Compound & Symmetry & Method & Remark & Intrinsic thermopower at room temperature [uV/K] & Intrinsic thermopower at 600 K [uV/K] & Intrinsic thermopower at 900 K [uV/K] \\
\hline
RhSnS & P2_1/c, monoclinic & r2SCAN with spin–orbit coupling & The undoped crystal's own electrons and holes change the coefficient by 10 μV/K or more up to 10¹⁸ per cm³ at 300 K, up to 10¹⁹ at 600 K and up to 10²⁰ at 900 K, and the second set's often at heavier doping and lower temperature too. Those values hang on the gap, and on giving electrons and holes the same relaxation time. r2SCAN usually makes a gap too narrow. HSE06 gives these bands a gap of 0.53 eV & 342 & 194 & 136 \\